{"compound": "YGaO3 (100)", "space_group": "C2/c", "system": "terminated by Ga over O and 2 O", "method": "r2SCAN", "surface energy per unit area [J/m²]": 1.3}
{"compound": "RhPt2Cu", "space_group": "I4/mmm", "method": "r2SCAN", "electron occupation of the 4d subshell per rhodium atom": 8.3, "band center ε_4d − EF of occupied Rh states [eV]": -2.70, "electron occupation of the 5d subshell per platinum atom": 8.9, "band center ε_5d − EF of occupied Pt states [eV]": -3.71, "electron occupation of the 3d subshell per copper atom": 9.7, "band center ε_3d − EF of occupied Cu states [eV]": -2.45}
{"compound": "BaAg2TiF8", "space_group": "P2/m", "method": "PBEsol", "computed largest energy gap near the Fermi level [eV]": 1.960, "computed ε(lowest unoccupied) − ε(highest occupied) [eV]": 1.960}
{"compound": "PtPd2Ga", "space_group": "Fmmm", "method": "rMS-RPBEl", "DOS near EF (about ±0.4 eV) [states/eV per atom]": 0.586}
{"compound": "zinc blende BAs", "method": "r2SCAN", "fixed-lattice dE_CBM/dT at 300 K [meV/K]": -0.10, "CBM ZPR (fixed lattice) [meV]": -51, "CBM renormalization at 300 K without thermal expansion [meV]": -67}
{"compound": "Ti4NbMn", "space_group": "C2/m", "method": "r2SCAN", "average volume per atom [A^3/atom]": 16}
{"compound": "amorphous Si52Y29K13Ca6 oxide", "method": "r2SCAN+rVV10", "remark": "a learned potential made the glass", "harmonic cV at 500 K [J/(g K)]": 0.741, "harmonic cV at 600 K [J/(g K)]": 0.777}
{"compound": "Ni2SnO4", "space_group": "Cmmm", "method": "r2SCAN+U", "magnetic moment per atom [μB/atom]": 0.0}
{"compound": "LaIr2GeP (100)", "space_group": "P4/nmm", "system": "d_slab = 6.2 Å", "method": "HSE06", "vacuum work function [eV]": 4.0}
{"compound": "MgGaAl4", "space_group": "Cmmm", "method": "r2SCAN", "reflection dip wavelength λ_dip [nm]": 700, "reflectivity at the dip [%]": 81}
{"compound": "C17H16ClN2O2P", "space_group": "P-1", "method": "r2SCAN+rVV10", "electron occupation of the 2p subshell per carbon atom": 2.8, "occupied C 2p band centre relative to the VBM [eV]": -4.81, "electron occupation of the 1s subshell per hydrogen atom": 0.6, "occupied H 1s band centre relative to the VBM [eV]": -6.18, "electron occupation of the 3p subshell per phosphorus atom": 1.6, "occupied P 3p band centre relative to the VBM [eV]": -5.40}
{"compound": "HfAl7", "space_group": "Fm-3m", "method": "r2SCAN", "electric field gradient (EFG) Vzz at hafnium nuclei [×10²¹ V/m²]": 0.00}
{"compound": "Sr2BiRuO6", "space_group": "P21/c", "method": "r2SCAN shifted to the HSE06 gap", "RI (long-wavelength limit)": 2.74, "ion-clamped dielectric constant": 7.53, "refractive index n (λ = 589 nm)": 2.58, "optical birefringence (λ → ∞)": 0.028, "refractive-index anisotropy at 589 nm": 0.210, "absorption threshold for vertical transitions at α = 1 μm⁻¹ [eV]": 1.42}
{"compound": "wurtsalt ZnZrN2", "space_group": "P3m1", "method": "r2SCAN", "average volume per atom [A^3/atom]": 12}
{"compound": "Cu2TiTe3", "space_group": "C2/m", "system": "interstitial H", "method": "r2SCAN with HSE06 band edges", "(-/+) charge transition level above the VBM [eV]": 0.13, "(-/+) charge transition level below the CBM [eV]": 0.27}
{"compound": "Ba3Pd3Zn", "space_group": "C2/m", "method": "r2SCAN", "modulus of rigidity [GPa]": 15.1, "Young's modulus (Y) [GPa]": 39.5, "Poisson's ratio σ": 0.31, "ρ [g/cm^3]": 6.69, "bulk modulus [GPa]": 34.3, "universal anisotropy": 0.39}
{"compound": "C5H7NO3", "space_group": "Fdd2", "method": "r2SCAN+rVV10", "hull distance [meV per atom]": 192, "cohesive energy Ec [eV per atom]": 4.73, "ρ [g/cm^3]": 1.51}
{"compound": "Cu2ZnSiS4", "space_group": "Pc", "method": "r2SCAN", "remark": "signs depend on the cell's orientation", "d31 [pC/N]": 0.0, "d32 [pC/N]": -0.3, "d33 [pC/N]": 0.3, "d35 [pC/N]": 1.3}
{"compound": "C24H34N4O6", "space_group": "P-1", "method": "HSE06", "computed Eg [eV]": 4.4}
{"compound": "La3InTe2", "space_group": "Immm", "method": "r2SCAN+rVV10", "Fermi-level density of states [per eV per atom]": 0.30}
{"compound": "orthorhombic Pt2Ge3(100)/hexagonal Be(0001) junction", "method": "r2SCAN+rVV10", "shortest interatomic distance across the interface [angstrom]": 2.10}
{"compound": "Mg3NiPt2", "space_group": "Cmmm", "method": "r2SCAN", "average volume per atom [A^3/atom]": 15}
{"compound": "CaLa2RuO6", "space_group": "P21/c", "method": "r2SCAN", "electron occupation of the 5d subshell per lanthanum atom": 1.2, "occupied La 5d band centre relative to the VBM [eV]": -4.26, "electron occupation of the 4f subshell per lanthanum atom": 0.2, "occupied La 4f band centre relative to the VBM [eV]": -3.31, "electron occupation of the 4d subshell per ruthenium atom": 5.8, "occupied Ru 4d band centre relative to the VBM [eV]": -3.95}
{"compound": "Ba2HoInSe5", "space_group": "Cmc21", "method": "r2SCAN+rVV10 and r2SCAN", "largest longitudinal piezoelectric stress constant [C m⁻²]": 0.21, "highest longitudinal piezoelectric charge constant d [pC/N]": 4.3, "largest piezoelectric shear constant d [pC/N]": 6.7, "absolute hydrostatic piezoelectric constant dh [pC/N]": 3.7, "largest longitudinal open-circuit electric field per unit uniaxial stress [mV m/N]": 37.6, "maximum piezoelectric coupling k² for the thickness mode [%]": 0.6}
{"compound": "K2CuFeCl6", "space_group": "Fm-3m", "method": "r2SCAN+U", "splitting between the top valence band and the next same-spin band [eV]": 0.27}
{"compound": "Ba3MgO4", "space_group": "Pmmm", "method": "MACE-MPA-0 (machine-learned potential)", "remark": "without LO-TO splitting", "highest phonon wavenumber at q = 0 (without LO–TO splitting) [cm-1]": 436}
{"compound": "film of crystalline HfC on a-ZrO2, with 7 interfacial O atoms per nm²", "method": "r2SCAN", "remark": "a learned potential made the glass; this method failed its lab check", "WF_eff [eV]": 3.617}
{"compound": "Pd2IrTe6", "space_group": "P-31m", "method": "r2SCAN+rVV10", "mean atoms-in-molecules (AIM) charge on Pd [e]": -0.18, "mean atoms-in-molecules (AIM) charge on Ir [e]": -0.38, "mean atoms-in-molecules (AIM) charge on Te [e]": 0.12}
{"compound": "Mg6Cd3Tl", "space_group": "P21/m", "method": "G0W0 from r2SCAN", "excited-electron lifetime at 2 eV from one-shot GW [fs]": 10.1, "inelastic mean free path (IMFP) of 2 eV electrons from G₀W₀ [nm]": 9.1, "inelastic mean free path (IMFP) of 5 eV electrons from G₀W₀ [nm]": 1.8, "τh at 2 eV (G₀W₀) [fs]": 8.4, "G0W0 hole inelastic mean free path at 2 eV [nm]": 7.3}
{"compound": "Ti3Ta3Ir2", "space_group": "R32", "method": "r2SCAN", "absorptive part of the interband relative permittivity at 0.5 eV": 99, "absorptive part of the interband relative permittivity at 0.75 eV": 57, "absorptive part of the interband relative permittivity at 1 eV": 42, "absorptive part of the interband relative permittivity at 1.25 eV": 37, "absorptive part of the interband relative permittivity at 1.5 eV": 41, "absorptive part of the interband relative permittivity at 2 eV": 35}
{"compound": "LaErO3", "space_group": "Pnma", "method": "r2SCAN shifted to the HSE06 gap", "remark": "4f levels left out", "absorption threshold for vertical transitions at α = 1 μm⁻¹ [eV]": 6.48, "computed excess of the optical onset over the energy gap [eV]": 0.08, "absorption threshold for vertical transitions at α = 10 μm⁻¹ [eV]": 6.69, "α_dir(589 nm) [per μm]": 0.00, "ideal solar cell efficiency for a 0.5 μm thick absorber with direct absorption only [%]": 0.0}
{"compound": "PdZr2Te4", "space_group": "C2/m", "method": "r2SCAN+rVV10", "Bader volume averaged over Pd sites [Å^3]": 18.5, "Bader volume averaged over Zr sites [Å^3]": 15.2, "Bader volume averaged over Te sites [Å^3]": 33.7}